Calculated properties

hybrid DFT (HSE06) run on CoNi7Pd3Pt (Pmm2) (remark: another spin order may be lower) finished: M_tot per f.u. = 9.75 μ_B
DFT (r2SCAN) run on LaCu2As2O4Se2 (C2/m) finished: magnetic moment per formula unit = 0.00 μB
revTPSS run on CoFeMnNi (Pmmm) (remark: another spin order may be lower) finished: net magnetic moment = 4.66 μB per formula unit
r2SCAN+rVV10 run on Ga4Sb3Se4 (P312) finished: net moment per formula unit = 0.00 μB
DFT (PBEsol) run on Al4CeIrSn2 (P4/mmm) (remark: another spin order may be lower) finished: M_tot per f.u. = 0.99 μ_B
r2SCAN+D4 run on Hg2O7S2 (C2) finished: magnetic moment = 0.00 μB per formula unit
BEEF-vdW run on K2Mn(SO4)2·2H2O (P-1) (remark: in its own antiferromagnetic order) finished: total spin moment per formula unit = 0.00 μB
DFT (r2SCAN) run on BiCrO3 (bismuth chromite) (R3c) finished: M_tot = 0.00 μB per formula unit
DFT (r2SCAN) run on Ge3Ni11Si3 (Pmn21) finished: M_tot = 0.00 μB per formula unit
DFT (r2SCAN) run on CsO4ScSn (C2/m) finished: total magnetic moment per formula unit = 0.00 μB
hybrid DFT (HSE06) run on As4Hf3 (I-43d) finished: magnetic moment = 0.00 μB/formula unit
DFT (PBEsol) run on Fe2Ni9Pt (Cmmm) (remark: another spin order may be lower) finished: magnetic moment per formula unit = 11.32 μB
SCAN run on CrN2W (P-6m2) (remark: not the ground state) finished: net moment = 1.83 μB/formula unit
DFT (r2SCAN) run on O7PSSb (P1) finished: magnetic moment per formula unit = 0.00 μB
r2SCAN+rVV10 run on SbBr3 (antimony tribromide) (Pnma) finished: total magnetic moment = 0.00 μB per formula unit
r2SCAN+rVV10 run on EuFI (R-3m) (remark: the magnetic order is undecided) finished: total spin moment = 7.00 μB/formula unit
PBEsol+SOC run on Cd2Co6InSc3 (C2/m) (remark: another spin order may be lower) finished: M_tot = 1.00 μB per formula unit
r2SCANh run on Ga2BP3O12 (P63/m) finished: net moment per formula unit = 0.00 μB
DFT (r2SCAN) run on ScSiY (I4/mmm) finished: M_tot = 0.84 μB per formula unit
DFT (r2SCAN) run on Ca2Cr2O7Si (P-421m) (remark: another spin order may be lower) finished: total magnetic moment = 6.0 μB/formula unit
PBEsol+SOC run on C1b MnRhSb finished: total magnetic moment per formula unit = 3.20 μB
DFT (r2SCAN) run on AlN (Fd-3) finished: M_tot = 0.00 μB per formula unit
DFT (PBEsol) run on Fe3Ni3O8 (Imm2) (remark: doubtful) finished: total spin moment = 6.00 μB/formula unit
DFT (r2SCAN) run on Cu2PdRh (Fm-3m) finished: magnetic moment = 1.26 μB per formula unit
DFT (PBEsol) run on HfO2 (hafnium oxide) (C2/m) finished: magnetic moment = 0.00 μB per formula unit
DFT (PBE) run on CuGa2Ti (P4/mmm) finished: total magnetic moment per formula unit = 0.00 μB
DFT (PBEsol) run on NaVN2 (I-42d) finished: magnetic moment = 0.00 μB/formula unit
DFT (r2SCAN) run on CuLiO2Se2Sm2 (P-4m2) (remark: 4f moments left out) finished: magnetic moment = 0.00 μB/formula unit
r2SCAN+rVV10 run on Pr2O2S (praseodymium oxysulfide) (I4/mmm) (remark: 4f moments left out) finished: magnetic moment = 0.00 μB/formula unit
r2SCAN+D3(BJ) run on Sr2SnIrO6 (C2/m) (remark: another spin order may be lower) finished: magnetic moment = 0.99 μB/formula unit
DFT (r2SCAN) run on huntite-type neodymium aluminum borate (remark: 4f moments left out) finished: M_tot = 0.00 μB per formula unit
DFT (r2SCAN) run on PSiV (P4/nmm) finished: magnetic moment per formula unit = 0.00 μB